Calculated properties

| formula | symmetry | case | theory | remark | result |
|---|---|---|---|---|---|
| LiCu2UCl8 | P-1 | - | DFT-HSE06 | - | calculated E_gap 1.6 eV |
| In5AlP5As | P3m1 | - | DFT-PBEsol | - | lowest zone-center optical phonon frequency (negative if imaginary) 32.85 cm^-1; directionally averaged lattice thermal conductivity κ_L at room temperature 21.07 W/(m K); κ_ph(300 K) perpendicular to the c axis 24.46 W/(m K); directionally averaged lattice thermal conductivity at room temperature without isotope scattering 21.14 W/(m K) |
| NiAlGe | P4/nmm | - | DFT-r2SCAN | - | principal EFG component V_zz at the Ni site 0.50 ×10²¹ V/m²; asymmetry parameter of the electric field gradient at Ni 0.00; modulus of the nickel nuclear quadrupole coupling e²Qq/h 1.98 MHz; highest nuclear quadrupole resonance frequency of nickel 0.988 MHz; principal EFG component V_zz at the Al site -1.42 ×10²¹ V/m²; asymmetry parameter of the electric field gradient at Al 0.00 |
| HgCu2SbSe2S2 | Cm | superlattice with a 2 + 2 repeat | DFT-HSE06 | - | calculated E_gap 0.0 eV |
| Ba3Cd3SbAs2H3 | R3 | - | HSEsol | - | lowest zone-center optical phonon frequency (negative if imaginary) 60.69 cm^-1 |
| AsSF | P21/m | self-trapped hole | r²SCAN+rVV10 | no self-trapped carrier was found | polaron stabilization energy 0.00 eV |
| KNaEuTaO5 | P4/nmm | - | r²SCAN shifted to the HSE06 gap | - | direct optical absorption onset E_onset at 1 μm⁻¹ 3.58 eV; calculated absorption threshold measured from the band-gap energy 0.06 eV; direct optical absorption onset E_onset at 10 μm⁻¹ 4.41 eV; 589 nm absorption coefficient due to k-conserving transitions 0.00 per μm; theoretical maximum power conversion efficiency of a 0.5 μm thick solar cell from direct absorption 0.8 % |
| Bi2AsS2(100) surface | C2/m | outermost layer Bi, subsurface S and As, from the bulk band edges | r²SCAN+rVV10 | - | surface ionization potential (IP) 4.9 eV |
| Li4SrBi2 | R-3m | - | DFT-r2SCAN | - | formation energy relative to the convex hull 0.0 meV/atom; energy of cohesion 2.61 eV atom⁻¹; theoretical density 5.14 g/cm³; E_form (SOC) -0.774 eV atom⁻¹ |
| FeOTe | Cmmm | - | DFT-r2SCAN | - | mean Bader charge on iron atoms 1.42 e; mean Bader charge on oxygen atoms -1.29 e; mean Bader charge on tellurium atoms -0.14 e |
| Cu5Pb2Sn4 | P-3m1 | - | r²SCAN+rVV10 | - | formation energy from the elements 0.1 eV atom⁻¹ |
| TaVGeC | P-3m1 | - | DFT-r2SCAN | - | formation energy from the elements -0.5 eV atom⁻¹ |
| ZrTeS4 | C2/m | ultrathin sheet, 2-layer slab | r²SCAN+D3(BJ) | - | calculated minimum direct band gap 1.298 eV |
| CdSnGe2Cl8 | P-1 | - | r²SCAN+rVV10 | - | formation energy from the elements -1.1 eV atom⁻¹ |
| Fe2PtNiN | P4/mmm | Co substituting for Fe, 1 in 12 | BEEF-vdW | doubtful: it includes the strain energy of another functional's geometry | substitution energy 0.3 eV |
| Na2Cr2PaS6 | C2/m | - | DFT-r2SCAN | - | net magnetization 0.35 T; spin polarization at the Fermi level 100 % |
| La2CBr2 | R-3m | - | DFT-HSE06 | - | calculated E_gap 1.1 eV |
| Sc3WFe8 | R3m | - | DFT-r2SCAN | - | (ρλ)_max (worst transport axis) 26.5 ×10⁻¹⁶ Ω m²; spin polarisation of the current -13 % |
| Ca4Ag2InGa | R-3m | Zn_Ga center, on 1 of 4 sublattice sites | DFT-HSE06 | - | substitution energy 0.4 eV |
| YRh | P21/m | - | HSE12+SOC | - | calculated E_gap 0.0 eV |
| Ti3SnO8 | P2 | - | DFT-r2SCAN | signs depend on the cell's orientation | electro-optic tensor element r32 1.70 pm/V; electro-optic tensor element r52 0.59 pm/V |
| AgCuHgGeS4 | I-4 | - | DFT-r2SCAN | - | one-dimensional rms displacement of Ag atoms at 298 K 0.169 Å; one-dimensional rms displacement of Cu atoms at 298 K 0.139 Å; one-dimensional rms displacement of Hg atoms at 298 K 0.159 Å; one-dimensional rms displacement of Ge atoms at 298 K 0.095 Å; one-dimensional rms displacement of S atoms at 298 K 0.113 Å |
| olivine Mg2GeO4 | - | absolute temperature 300 K | DFT-r2SCAN | - | 50% thermal conductivity accumulation frequency 83 cm^-1; 90% thermal conductivity accumulation frequency 189 cm^-1 |
| Ni5Al3 | Cmmm | - | DFT-r2SCAN | - | ratio of absorption cross-section to particle volume for a small sphere suspended in water at wavelengths of 400 to 700 nm 22 μm²/μm³; ratio of absorption cross-section to particle volume for a small sphere suspended in water at wavelengths of 700 to 1350 nm 4.3 μm²/μm³ |